[r²SCAN] RuBi3 (Im-3, cubic): unit cell volume = 916.2 Å³, number of formula units Z = 8
[GGA-PBEsol] InS (Fm-3m, cubic): unit-cell volume = 178.0 Å³, number of formula units Z = 4
[optB88-vdW] antifluorite Rb2O: unit cell volume = 311.8 Å³, number of atoms in the cell = 12
[GGA-PBEsol] Hg5Se3Te2 (Imm2): volume of the conventional unit cell (20 atoms) = 620.1 Å³, volume per atom = 31.00 Å³
[r²SCAN] CaV6O16 (Pm, monoclinic): unit cell volume (Z = 1) = 297.2 Å³
[r2SCAN+rVV10] RbLa2CuS4 (Cmcm, orthorhombic): volume of the unit cell (32 atoms) = 834.6 Å³
[r2SCAN+D3(BJ)] BeZnSe2 (P-4m2, tetragonal): conventional cell volume (4 atoms) = 78.15 Å³, volume per atom = 19.54 Å³
[EAM (force field)] Cu15Al4 (P4/mmm, tetragonal): conventional cell volume = 235.3 Å³, number of formula units Z = 1
[r2SCAN+D3(BJ)-ATM+SOC] HfTaB4 (Immm, orthorhombic): conventional cell volume (12 atoms) = 112.5 Å³
[r²SCAN] Pt5NiGe4 (Amm2, orthorhombic): unit cell volume (Z = 2) = 313.9 Å³
[GGA-PBEsol] Pb3Si3N8 (R3, rhombohedral): unit cell volume (hexagonal axes, 42 atoms) = 537.6 Å³
[GGA-PBEsol] Sr2PdAu3Ge4 (I212121): unit cell volume (Z = 4) = 822.3 Å³
[optB88-vdW] Hf (Fm-3m, cubic): cell volume (4 atoms) = 87.81 Å³
[DFT-LDA] Rb2SnBr2Cl4 (I4/mmm, tetragonal): unit cell volume = 493.3 Å³, number of formula units Z = 2, volume per atom = 27.40 Å³
[MACE-MPA-0 (machine-learned potential)] LaB6 (Pm-3m, cubic): unit-cell volume = 72.81 Å³, number of formula units Z = 1, volume per atom = 10.40 Å³
[rVV10] PbGeO2 (P4/nmm, tetragonal): conventional cell volume (8 atoms) = 144.8 Å³
[GGA-PBEsol] ordered LiSrAs0.25P0.75 (Pm, monoclinic): unit cell volume = 256.9 Å³, number of atoms in the cell = 12
[r²SCAN] β-MnNi: unit cell volume (Z = 1) = 24.92 Å³, volume per atom = 12.46 Å³
[HSE] Nb4VTl (Amm2): volume of the conventional unit cell (12 atoms) = 213.8 Å³
[r2SCAN+rVV10] Li2TlCa4InO8 (I4mm, tetragonal): cell volume (Z = 2) = 404.5 Å³, volume per atom = 12.64 Å³
[GGA-PBEsol] ThPd2Si2 (I4/mmm, tetragonal): unit-cell volume = 174.4 Å³, number of atoms in the cell = 10
[rVV10] InBiS (C2/m, monoclinic): unit-cell volume (12 atoms) = 367.2 Å³, volume per atom = 30.60 Å³
[AM05] Nd3Ni13B2 (P6/mmm, hexagonal): unit cell volume (Z = 1) = 229.1 Å³
[r²SCAN] Na2ThMoO6 (Pna2_1, orthorhombic): volume of the unit cell (Z = 4) = 610.0 Å³, volume per atom = 15.25 Å³
[PET-MAD-S 1.6 (machine-learned potential)] Mg7ZnO8 (Pmmm, orthorhombic): volume of the unit cell = 149.3 Å³, number of formula units Z = 1, volume per atom = 9.329 Å³
[HSE] Au3TaS4 (P-43m, cubic): unit cell volume (8 atoms) = 212.0 Å³
[GGA-PBE] Bi5Sb3Te3Se3 (Cm, monoclinic): unit cell volume (28 atoms) = 925.5 Å³
[vdW-DF] NaAuF2 (P6_3/mmc, hexagonal): unit cell volume (Z = 2) = 118.4 Å³
[MEAM (force field)] CoFe (C2/m, monoclinic): unit cell volume (8 atoms) = 92.08 Å³, volume per atom = 11.51 Å³
[r²SCAN] CoTe2 (Pnma, orthorhombic): cell volume V (12 atoms) = 267.4 Å³
[r²SCAN] Zr2ZnAl3 (R-3m, rhombohedral): unit cell volume (hexagonal axes, Z = 3) = 311.0 Å³
[SevenNet-0 (machine-learned potential)] ZrRuCo4 (F-43m, cubic): volume of the conventional unit cell = 306.9 Å³, number of atoms in the cell = 24, volume per atom = 12.79 Å³